At the r²SCAN+rVV10 level, TlAuBr2Cl2 (space group C2/c) shows a unit-cell volume of 686.4 Å³ and a number of formula units Z of 4.
According to rev-vdW-DF2, Sn3GeSe4 (space group Pm-3m) has a volume of the conventional unit cell of 208.6 Å³, a number of formula units Z of 1 and a volume per atom of 26.08 Å³.
According to GGA-PBEsol, Ca2ScCu9 (space group C2/m) has a unit-cell volume (Z = 2) of 357.2 Å³ and a volume per atom of 14.89 Å³.
At the GGA-PBE level, GaSc2BBi4 (space group P3m1) shows a volume of the conventional unit cell of 256.5 Å³, a number of atoms in the cell of 8 and a volume per atom of 32.06 Å³.
According to PET-OMat-S (machine-learned potential), ZrMoSi2 (space group P21/m) (remark: doubtful: it relaxed to a cell whose proportions differ from the given one's by over 8%) has a unit-cell volume of 126.9 Å³ and a number of atoms in the cell of 8.
According to r²SCAN, Mo3Re2C4 (space group R3m) has a unit cell volume (hexagonal axes, Z = 3) of 290.5 Å³.
At the GGA-PBEsol level, Na2Li4W3O12 (space group P-1) shows a cell volume V of 634.1 Å³ and a number of atoms in the cell of 42.
At the HSE level, Cd2PtAg (space group P4/mmm) shows a unit cell volume of 72.44 Å³ and a number of formula units Z of 1.
At the PET-OMAD-S (machine-learned potential) level, ZnIn3AsTe4 (space group P1) shows a conventional cell volume of 570.0 Å³ and a number of formula units Z of 2.
At the r²SCAN+U level, chromium orthoniobate (space group Cmmm) shows a cell volume V of 130.2 Å³ and a number of atoms in the cell of 12.
At the PET-MAD-S 1.6+D3(BJ) (machine-learned potential) level, cinnabar-type HgSe (space group P3221) shows a volume of the unit cell (Z = 3) of 160.2 Å³.
According to PET-OMAD-S (machine-learned potential), InGaTe3 (space group P21/c) has a cell volume V of 653.3 Å³, a number of atoms in the cell of 20 and a volume per atom of 32.66 Å³.
At the r²SCAN level, CaMg2As2 (space group P-3m1) shows a volume of the conventional unit cell of 116.8 Å³ and a number of atoms in the cell of 5.
According to HSE, CsRb2Ir3O6 (space group Cm) has a cell volume (24 atoms) of 343.1 Å³ and a volume per atom of 14.30 Å³.
According to r²SCAN+rVV10, carbon dioxide (space group Pbcn) (remark: doubtful) has a conventional cell volume (Z = 4) of 165.1 Å³.
At the GGA-PBEsol level, La2Y4Li5Cd (space group I4/mmm) shows a volume of the unit cell (24 atoms) of 618.7 Å³.